DFT results

Q: What does r2SCAN give for InGdF₆ (space group R-3)?
A: The unit cell volume (hexagonal axes, 24 atoms) is 454.8 Å³.

Q: What does r2SCAN give for rock-salt RbBr (space group Fm-3m)?
A: The unit cell volume is 332.2 Å³ and the number of atoms in the cell is 8.

Q: What does r2SCAN give for MoY₂SiO₈ (space group I-4)?
A: The unit cell volume is 278.6 Å³, the number of formula units Z is 2 and the volume per atom is 11.61 Å³.

Task: estimate the r2SCAN result for NiSiSe (space group Pca2₁).
Answer: unit cell volume (Z = 4) 184.6 Å³ and volume per atom 15.38 Å³

Q: What does GFN1-xTB (tight binding) give for NbW3S3Se4Te (space group Cm)?
A: The unit cell volume (24 atoms) is 429.2 Å³.

Task: estimate the r²SCAN+SOC result for Ta₃AsP₂ (space group Fdd2).
Answer: unit cell volume (Z = 8) 780.1 Å³ and volume per atom 16.25 Å³

Task: estimate the SOGGA result for BiLiS (space group P2₁/m).
Answer: unit cell volume 139.9 Å³, number of atoms in the cell 6 and volume per atom 23.31 Å³

Q: What does PET-OMat-S+D3(BJ) (machine-learned potential) give for LaRbSe₂ (space group R-3m)?
A: The unit cell volume (hexagonal axes) is 399.3 Å³ and the number of formula units Z is 3.

Q: What does PBEsol give for Sc6GeTe4S (space group C2/m)?
A: The unit cell volume (Z = 2) is 540.9 Å³.

Task: estimate the r2SCAN result for Ga3P6N13 (space group R3m).
Answer: unit cell volume (hexagonal axes, 66 atoms) 757.0 Å³ and volume per atom 11.47 Å³

Q: What does HSE06 give for Zn₆TiY₅ (space group Immm)?
A: The unit cell volume is 517.6 Å³ and the number of formula units Z is 2.

Q: What does CHGNet 0.3.0 (machine-learned potential) give for AlAgCo (space group P3m1)?
A: The unit cell volume (3 atoms) is 43.67 Å³.

Task: estimate the AM05 result for Ti₂ZrHfSi₄ (space group Pm).
Answer: unit cell volume 125.6 Å³, number of atoms in the cell 8 and volume per atom 15.70 Å³

Q: What does r²SCAN+D4 give for LiAgF2 (space group P63/mmc)?
A: The unit cell volume is 86.17 Å³, the number of formula units Z is 2 and the volume per atom is 10.77 Å³.

Task: estimate the r2SCAN result for NbTaC₂ (space group P-6).
Answer: unit cell volume 146.6 Å³ and number of formula units Z 3

Q: What does r2SCAN give for Ru₂SrAsP (space group I4mm)?
A: The unit cell volume (Z = 2) is 191.1 Å³ and the volume per atom is 19.11 Å³.